formula; symmetry; method; photon energy hν at the 1 per micron onset of direct absorption [eV]; computed optical absorption onset relative to Eg [eV]; photon energy hν at the 10 per micron onset of direct absorption [eV]; direct contribution to the absorption coefficient at 589 nm [per μm]; ideal solar cell efficiency η (thickness L = 0.5 μm, direct absorption) [%]
CsPaV2O8; P-3m1; r2SCAN shifted to the HSE06 gap; 4.80; 0.06; 4.85; 0.00; 0.0
NaClF2; R-3m; r2SCAN shifted to the HSE06 gap; 5.45; 1.26; 6.83; 0.00; 0.0
CaReO4Cl; C2/m; r2SCAN shifted to the HSE06 gap; 4.31; 0.14; 4.50; 0.00; 0.0
SrSnO3; R-3; r2SCAN shifted to the HSE06 gap; 4.90; 0.38; 5.39; 0.00; 0.0
KNiInCl6; P312; r2SCAN+U+rVV10 shifted to the HSE06 gap; 4.99; 0.36; 5.07; 0.00; 0.0
C10H22MgN4O16P4; P-1; r2SCAN+rVV10 shifted to the HSE06 gap; 5.84; 0.08; 5.93; 0.00; 0.0
Rb3TiCl4F2; I4/mmm; r2SCAN+U+rVV10 shifted to the HSE06 gap; 4.86; 1.16; 6.32; 0.00; 0.0
RbNaSrBr4; P2_1/m; r2SCAN+rVV10 shifted to the HSE06 gap; 5.21; 0.10; 6.33; 0.00; 0.0
C9H5BrO2; P2_1; r2SCAN+rVV10 shifted to the HSE06 gap; 4.05; 0.07; 4.08; 0.00; 0.0
RbCd2F5; Immm; r2SCAN shifted to the HSE06 gap; 5.98; 0.45; 6.94; 0.00; 0.0
LaIBr2; Cmcm; r2SCAN+rVV10 shifted to the HSE06 gap; 3.59; 0.45; 3.92; 0.00; 1.0
Li3BiO3; P-1; r2SCAN shifted to the HSE06 gap; 3.85; 0.44; 4.46; 0.00; 0.5